Calculated properties

HSE06 with spin–orbit coupling run on Ba4ZrO6 (space group R-3c), holes finished: maximum PF/τ at room temperature = 4.8 ×10¹⁰ W/(m K² s), maximum PF/τ at 600 K = 10 ×10¹⁰ W/(m K² s), maximum PF/τ at 900 K = 13 ×10¹⁰ W/(m K² s)
DFT-r2SCAN run on PuNi4Cd (space group F-43m) finished: saturation magnetization = 0.057 T, spin polarization at EF = 3 %
r2SCAN with spin–orbit coupling run on K2LiAgSe2 (space group Ibam) finished: valence-band spin splitting = 0.00 meV, valence-band spin-splitting constant = 0.00 eV Å, SOC-induced conduction-band spin splitting = 0.00 meV, k-linear conduction-band spin-splitting coefficient = 0.00 eV Å
r2SCAN shifted to the HSE06 gap run on Cu2MgF6 (space group Pnnm) finished: refractive index at 589 nm for light polarized along a = 1.48, refractive index for 589 nm light polarised parallel to the b-axis = 1.51, n (E ∥ c, λ = 589 nm) = 1.52
DFT-r2SCAN run on NiZr3S6 (space group R-3) finished: electronic DOS at the Fermi energy = 0.34 per eV per atom
r2SCAN with HSE06 band edges run on wurtzite-derived Mg2PN3, V_{N}, Wyckoff position 8b at (0.14, 0.2, 0.55), most favourable chemical potential limit for the defect (remark: further charges may be stable) finished: charge-state +3 formation energy (EF at the VB maximum) = -0.10 eV, charge-state +2 formation energy (EF at the VB maximum) = -0.23 eV, charge-state +1 formation energy (EF at the VB maximum) = 0.01 eV, charge-state 0 formation energy (EF at the VB maximum) = 3.30 eV, charge-state -1 formation energy (EF at the VB maximum) = 7.43 eV, charge-state -2 formation energy (EF at the VB maximum) = 11.85 eV
DFT-r2SCAN run on WPt2 (space group I4/mmm) finished: interband contribution to ε2 at 0.5 eV = 98, interband contribution to ε2 at 0.75 eV = 65, interband contribution to ε2 at 1 eV = 54, interband contribution to ε2 at 1.25 eV = 44, interband contribution to ε2 at 1.5 eV = 37, interband contribution to ε2 at 2 eV = 24
r2SCAN+rVV10 run on NiCoP2S6 (space group C2) finished: me* at 12° from the ab-plane normal = 8.8 m_0, conduction-band effective mass at 12° from the a axis = 26 m_0, electron mass parallel to the b-axis = 38 m_0